Simulation summary

Task: estimate the r2SCAN+rVV10 with HSE06 band edges result for 1L-α-In2Se3 (octahedral In down)/Pt(111) (remark: the sheet didn't stay whole; this method failed a lab check: a barrier's change between two contacts, against spectra).
Answer: electron injection barrier -0.105 eV and hole injection barrier 1.64 eV

Q: What does HSE give for BeZnGe2As4 (I-4)?
A: The calculated band-gap energy is 1.30 eV.

Task: estimate the GGA-PBEsol result for AlHf3N (Cmcm).
Answer: ΔEf -1.02 eV atom⁻¹

Task: estimate the r2SCAN+rVV10 result for Cu2Rb2Se4U (C2/m).
Answer: shortest Cu–Se bond length 2.44 Å, shortest U–Se bond length 2.82 Å and shortest Rb–Se bond length 3.39 Å